Within r2SCAN meta-GGA, La2Ir4GePb3 (P-4m2) is found to have a volume of the unit cell (Z = 1) of 223.5 Å³.
Within DFT (PBEsol), lanthanum magnesium silicide (La₂MgSi₂) (No. 127) is found to have a volume of the unit cell of 244.9 Å³, a number of atoms in the cell of 10 and a volume per atom of 24.49 Å³.
copper dialuminide (No. 63) was studied in r2SCAN meta-GGA, where its volume of the unit cell (12 atoms) equals 170.9 Å³ and its volume per atom equals 14.24 Å³.
Within DFT (PBEsol), barium strontium iron selenide (Ba₃SrFe₂Se₉) (No. 156) (remark: not the ground state) is found to have a volume of the unit cell of 417.4 Å³, a number of atoms in the cell of 15 and a volume per atom of 27.83 Å³.